DFT-PBEsol gives Sn2Pb4SeSTe4 in Cm a unit cell volume of 730.2 Å³ and a number of formula units Z of 2. DFT-PBEsol predicts that AlGaIn2S5O in Cm has a unit-cell volume (20 atoms) of 378.2 Å³. PET-MAD-S 1.6 (machine-learned potential) predicts that GaAg in Pm-3m has a unit cell volume of 34.77 Å³ and a number of atoms in the cell of 2. DFT-PBEsol predicts that ordered In0.25Al0.75P in Pm has a volume of the conventional unit cell of 172.6 Å³, a number of atoms in the cell of 8 and a volume per atom of 21.58 Å³. DFT-r2SCAN gives Y2Mg2Cu in Ibam a volume of the conventional unit cell of 483.6 Å³ and a number of atoms in the cell of 20. DFT-r2SCAN gives NbNiAs in P-62m a cell volume V (9 atoms) of 127.6 Å³. DFT-r2SCAN gives NaCl-type zinc(II) selenide a unit cell volume of 150.3 Å³ and a number of atoms in the cell of 8. PET-OMat-S (machine-learned potential) predicts that SnCo4U in F-43m has a cell volume V of 337.3 Å³, a number of atoms in the cell of 24 and a volume per atom of 14.05 Å³. DFT-r2SCAN predicts that Zn2MnTi3C in Fd-3m has a cell volume V (Z = 16) of 1544 Å³ and a volume per atom of 13.79 Å³. DFT-PBE predicts that ordered Cd0.5Zn0.5As2 in F222 has a volume of the unit cell of 578.7 Å³ and a number of atoms in the cell of 24. DFT-r2SCAN gives Ni4Co9Ca2K4Sb in I4/mcm a cell volume V (Z = 4) of 1646 Å³ and a volume per atom of 20.58 Å³. DFT-r2SCAN predicts that Ti6B in P-31m has a volume of the unit cell (Z = 1) of 114.2 Å³. DFT (LDA) predicts that ordered Rb0.5K1.5TlI3 in C2 has a cell volume V of 974.2 Å³ and a number of atoms in the cell of 24. SevenNet-0 (machine-learned potential) predicts that YLa5O9 in P3m1 has a unit-cell volume of 242.5 Å³, a number of formula units Z of 1 and a volume per atom of 16.17 Å³. r2SCAN+rVV10 gives Sc3SnC in Pm-3m a conventional cell volume (Z = 1) of 91.80 Å³. r2SCAN+rVV10 predicts that NaGeAsSe3 in P21/m has a unit cell volume (Z = 2) of 289.4 Å³. DFT-r2SCAN predicts that Li3Tl2Br5 in C2/m has a cell volume V (20 atoms) of 556.4 Å³. DFT-PBEsol gives PbSrSe2 in R-3m a cell volume (hexagonal axes) of 352.2 Å³ and a number of atoms in the cell of 12. r2SCAN+U predicts that PdFe2MgO6 in Pna21 has a volume of the unit cell (Z = 4) of 441.6 Å³ and a volume per atom of 11.04 Å³. PBE+U predicts that Gd3Pt7B2 in R-3m has a volume of the unit cell (hexagonal axes) of 609.1 Å³ and a number of formula units Z of 3. r2SCAN+rVV10 predicts that C15H18INO in P-1 has a conventional cell volume (72 atoms) of 660.2 Å³. DFT-r2SCAN predicts that Na3MgHP2O8 in P-1 has a unit-cell volume (Z = 1) of 161.8 Å³. DFT-r2SCAN predicts that Ga4NP3 in P3m1 has a cell volume of 143.8 Å³ and a number of formula units Z of 1. DFT-r2SCAN predicts that Sn3AuBa in I4mm has a conventional cell volume of 286.0 Å³, a number of formula units Z of 2 and a volume per atom of 28.60 Å³. PBE+D3(BJ) gives sulphur tetrafluoride (SF4) in P212121 a unit cell volume (Z = 4) of 315.0 Å³ and a volume per atom of 15.75 Å³. rVV10 predicts that Sn3HfSSe7 in P3m1 has a unit cell volume (Z = 1) of 316.1 Å³. DFT-r2SCAN predicts that ordered YSc0.5In0.5N2 in P2/m has a cell volume V of 106.9 Å³, a number of atoms in the cell of 8 and a volume per atom of 13.36 Å³. DFT-PBEsol gives HfZrAg2Sn4 in P4mm a volume of the conventional unit cell (8 atoms) of 165.9 Å³. DFT-PBE gives In6NP3Sb2 in P3m1 a volume of the conventional unit cell (Z = 1) of 332.0 Å³. DFT-r2SCAN predicts that Nb5VN3 in Cm has a cell volume of 233.6 Å³ and a number of formula units Z of 2. DFT-r2SCAN gives NaLaTa2O7 in I-4m2 a unit cell volume of 323.2 Å³ and a number of formula units Z of 2. PET-OMAD-S (machine-learned potential) gives Pt2Ge2TeS in P21 a unit cell volume (12 atoms) of 225.0 Å³.